Simulation summary

When orthorhombic TlHgSbTe3 (Cmc2_1) is calculated with r2SCAN+rVV10, the formation enthalpy is -0.20 eV per atom. We ran r2SCAN on tetragonal Dy2Tl5In (I4/mmm) and found that its formation enthalpy is -0.34 eV per atom. We ran PET-OMAD-S (machine-learned potential) on cubic La4BiSb3 (Pm-3m) and found that its formation enthalpy is -1.02 eV per atom. We ran r2SCAN on rhombohedral RaSiCl6 (R-3m) and found that its formation enthalpy is -1.81 eV per atom. We ran PET-OMat-S (machine-learned potential) on hexagonal LaAuSn (P6_3mc) and found that its formation enthalpy is -0.88 eV per atom. We ran r2SCAN+D4 on monoclinic zirconium(II) chloride (ZrCl2) (C2/m) and found that its formation enthalpy is -1.90 eV per atom. Experimentally, ZrCl2 (phase not stated) has a formation enthalpy of -502 kJ/mol, or -1.734 eV/atom (298.15 K). We ran r2SCAN on orthorhombic Li2CoGeO4 (Pmn2_1) and found that its formation enthalpy is -1.89 eV per atom. When hexagonal KZnP (P-6m2) is calculated with LAK, the formation enthalpy is -0.63 eV per atom. When rhombohedral Y4Se3 (R-3m) is calculated with PBEsol, the formation enthalpy is -1.59 eV per atom. We ran r2SCAN on chalcopyrite CuBSe2 and found that its formation enthalpy is -0.19 eV per atom. When RbAs4O6Br (P6/mmm) is calculated with r2SCAN+rVV10, the formation enthalpy is -1.45 eV per atom. When LiMoO3 (Cc) is calculated with r2SCAN+U, the formation enthalpy is -2.09 eV per atom.